Q: What does PBEsol+DMFT give for AlCoMn [P4/nmm, tetragonal]?
A: The Sommerfeld coefficient γ is 33.33 mJ/(mol K²).

Q: What does DFT-r2SCAN give for LaBiRu2O7 [Imma]?
A: The E above hull is 15 meV per atom, the atomisation energy per atom is 5.32 eV atom⁻¹, the DOS(EF) is 0.20 per eV per atom, the bare electronic specific heat coefficient γ is 5.1 mJ/(mol K²), the density is 7.80 g cm⁻³ and the E_form (SOC) is -1.760 eV atom⁻¹.

Q: What does r2SCAN+rVV10 give for amorphous Ge34As26Te40 (remark: a learned potential made the glass)?
A: The vibrational entropy at 300 K is 5.16 k_B per atom and the zero-point energy is 23.9 meV per atom.

Q: What does DFT-r2SCAN give for Ag4ScLa3 [P4/mmm, tetragonal]?
A: The E above hull is 30 meV per atom, the atomisation energy per atom is 3.65 eV atom⁻¹, the DOS(EF) is 0.87 per eV per atom, the bare electronic specific heat coefficient γ is 16.40 mJ/(mol K²) and the density is 7.26 g cm⁻³.

Task: estimate the DFT-r2SCAN result for SrMg2Ag2Ga2 [R-3m].
Answer: E above hull 102 meV per atom, atomisation energy per atom 2.65 eV atom⁻¹, DOS(EF) 0.60 per eV per atom, bare electronic specific heat coefficient γ 9.80 mJ/(mol K²) and density 5.24 g cm⁻³

Q: What does r2SCAN+rVV10 give for amorphous Hf0.64Sc0.36O1.82 (remark: a learned potential made the glass)?
A: The vibrational entropy at 300 K is 2.36 k_B per atom and the zero-point energy is 67.7 meV per atom.

Q: What does DFT-r2SCAN give for Sc2VO8As [I-4m2, tetragonal]?
A: The 50 K vibrational entropy is 8 J/(mol K), the 100 K vibrational entropy is 44 J/(mol K), the 200 K vibrational entropy is 136 J/(mol K), the 298 K vibrational entropy is 214 J/(mol K), the 600 K vibrational entropy is 386 J/(mol K) and the 1000 K vibrational entropy is 529 J/(mol K).

Q: What does PBEsol+DMFT give for Mn2AlB2 MAB phase [Cmmm] (+1% biaxial strain in the (001) plane)?
A: The Sommerfeld coefficient γ is 19.250 mJ/(mol K²).

Q: What does DFT-r2SCAN give for GaAu3La2Ge4 [P-4m2, tetragonal]?
A: The E above hull is 50 meV per atom, the atomisation energy per atom is 4.26 eV atom⁻¹, the DOS(EF) is 0.23 per eV per atom, the bare electronic specific heat coefficient γ is 5.4 mJ/(mol K²), the density is 9.69 g cm⁻³ and the E_form (SOC) is -0.629 eV atom⁻¹.

Q: What does DFT-r2SCAN give for Zn4Mg4La3 [Immm, orthorhombic]?
A: The E above hull is 55 meV per atom, the atomisation energy per atom is 2.47 eV atom⁻¹, the DOS(EF) is 0.88 per eV per atom, the bare electronic specific heat coefficient γ is 22.8 mJ/(mol K²) and the density is 4.86 g cm⁻³.

Task: estimate the DFT-r2SCAN result for Al2GaAg2 [R-3m, rhombohedral].
Answer: E above hull 42 meV per atom, atomisation energy per atom 3.15 eV atom⁻¹, DOS(EF) 0.25 per eV per atom, bare electronic specific heat coefficient γ 2.95 mJ/(mol K²) and density 6.78 g cm⁻³

Task: estimate the PBEsol+DMFT result for GaRh3CaGe [P-6m2, hexagonal].
Answer: Sommerfeld coefficient γ 6.828 mJ/(mol K²)

Q: What does DFT-r2SCAN give for SrCaCu2Ge2 [P-3m1]?
A: The E above hull is 27 meV per atom, the atomisation energy per atom is 3.71 eV atom⁻¹, the DOS(EF) is 0.62 per eV per atom, the bare electronic specific heat coefficient γ is 8.82 mJ/(mol K²) and the density is 5.05 g cm⁻³.

Q: What does DFT-r2SCAN give for RhMo3V4 [Pmmm, orthorhombic]?
A: The E above hull is 14 meV per atom, the atomisation energy per atom is 5.35 eV atom⁻¹, the DOS(EF) is 0.64 per eV per atom, the bare electronic specific heat coefficient γ is 12.00 mJ/(mol K²) and the density is 8.76 g cm⁻³.

Task: estimate the PBEsol+DMFT result for a (110)-oriented surface of AgTi2Zr3 [P4/mmm, tetragonal] (4.3 Å film).
Answer: Sommerfeld coefficient γ 12.204 mJ/(mol K²)

Q: What does PBEsol+DMFT give for V3TaB4 [Cm, monoclinic] (Cm order)?
A: The Sommerfeld coefficient γ is 7.472 mJ/(mol K²).

Task: estimate the DFT-r2SCAN result for ScMgS2 [R-3m, rhombohedral].
Answer: E above hull 91 meV per atom, atomisation energy per atom 4.72 eV atom⁻¹, DOS(EF) 0.42 per eV per atom, bare electronic specific heat coefficient γ 4.00 mJ/(mol K²) and density 3.13 g cm⁻³

Task: estimate the DFT-r2SCAN result for Sc5Sb2 [Cmcm, orthorhombic].
Answer: E above hull 22 meV per atom, atomisation energy per atom 4.35 eV atom⁻¹, DOS(EF) 0.89 per eV per atom, bare electronic specific heat coefficient γ 14.63 mJ/(mol K²), density 4.73 g cm⁻³ and E_form (SOC) -0.748 eV atom⁻¹

Q: What does r2SCAN+U give for CrGdTeO6 [P-31c, trigonal]?
A: The 50 K vibrational entropy is 9.9 J/(mol K), the 100 K vibrational entropy is 38.7 J/(mol K), the 200 K vibrational entropy is 101.7 J/(mol K), the 298 K vibrational entropy is 159.3 J/(mol K), the 600 K vibrational entropy is 290.7 J/(mol K) and the 1000 K vibrational entropy is 399.6 J/(mol K).

Task: estimate the DFT-r2SCAN result for monoclinic silicon diphosphate (SiP2O7).
Answer: 50 K vibrational entropy 4 J/(mol K), 100 K vibrational entropy 20 J/(mol K), 200 K vibrational entropy 67 J/(mol K), 298 K vibrational entropy 115 J/(mol K), 600 K vibrational entropy 239 J/(mol K) and 1000 K vibrational entropy 351 J/(mol K)

Q: What does PBEsol+DMFT give for titanium(IV) carbide (TiC) [Immm, orthorhombic] (on the lattice of TiB)?
A: The Sommerfeld coefficient γ is 0.692 mJ/(mol K²).
In experiments on unstrained TiC (B1 (NaCl type), Fm-3m), the Sommerfeld coefficient is 0.51 mJ/(mol K²).

Q: What does DFT-r2SCAN give for ZnSc3C4 [Immm, orthorhombic]?
A: The E above hull is 46 meV per atom, the atomisation energy per atom is 5.95 eV atom⁻¹, the DOS(EF) is 0.23 per eV per atom, the bare electronic specific heat coefficient γ is 4.40 mJ/(mol K²) and the density is 4.41 g cm⁻³.

Q: What does DFT-r2SCAN give for NbTi5O12 [C2/m, monoclinic]?
A: The E above hull is 12 meV per atom, the atomisation energy per atom is 6.78 eV atom⁻¹, the DOS(EF) is 0.37 per eV per atom, the bare electronic specific heat coefficient γ is 15.7 mJ/(mol K²) and the density is 4.53 g cm⁻³.

Q: What does DFT-r2SCAN give for BeZnGe2As4 [I-42m]?
A: The 50 K vibrational entropy is 22.4 J/(mol K), the 100 K vibrational entropy is 74.4 J/(mol K), the 200 K vibrational entropy is 167.2 J/(mol K), the 298 K vibrational entropy is 234.4 J/(mol K), the 600 K vibrational entropy is 365.6 J/(mol K) and the 1000 K vibrational entropy is 465.6 J/(mol K).

Q: What does PBEsol+DMFT give for Rh2VAl [Fm-3m]?
A: The Sommerfeld coefficient γ is 29.640 mJ/(mol K²).

Q: What does PET-MAD, harmonic, on a structure that the potential relaxed and DFT didn't give for LaCuSiTe4 [P4/nbm]?
A: The upper-to-lower edge frequency ratio of the lowest phonon band gap (machine-learning potential, 1 if no gap) is 1.19, the EZP (ML potential) is 24.6 meV per atom and the vibrational entropy at 298 K by a learned potential is 293.3 J/(mol K).

Q: What does PBEsol+DMFT give for distrontium copper trioxide (Sr2CuO3) [Immm, orthorhombic]?
A: The Sommerfeld coefficient γ is 2.724 mJ/(mol K²).

Q: What does DFT-r2SCAN give for potassium tetracyanothallate(III) (KTl(CN)4) [I41/a, tetragonal]?
A: The 50 K vibrational entropy is 54 J/(mol K), the 100 K vibrational entropy is 122 J/(mol K), the 200 K vibrational entropy is 231 J/(mol K), the 298 K vibrational entropy is 307 J/(mol K), the 600 K vibrational entropy is 452 J/(mol K) and the 1000 K vibrational entropy is 566 J/(mol K).

Q: What does PBEsol+DMFT give for Au2TiMg [P63/mmc, hexagonal]?
A: The Sommerfeld coefficient γ is 9.484 mJ/(mol K²).

Q: What does PBEsol+DMFT give for AgNiCo [I4mm, tetragonal]?
A: The Sommerfeld coefficient γ is 102.99 mJ/(mol K²).

Task: estimate the DFT-r2SCAN result for Ru2TaY [Fm-3m, cubic].
Answer: E above hull 87 meV per atom, atomisation energy per atom 6.54 eV atom⁻¹, DOS(EF) 0.14 per eV per atom, bare electronic specific heat coefficient γ 1.36 mJ/(mol K²), density 11.36 g cm⁻³ and E_form (SOC) -0.375 eV atom⁻¹

Task: estimate the DFT-r2SCAN result for hexagonal holmium(III) hydride (HoH3).
Answer: E above hull 0.0 meV per atom, DOS(EF) 0.006 per eV per atom, bare electronic specific heat coefficient γ 0.052 mJ/(mol K²) and density 7.53 g cm⁻³
Measurements on HoH3 (P-3c1) find a density of 7.4 g/cm³ (hexagonal).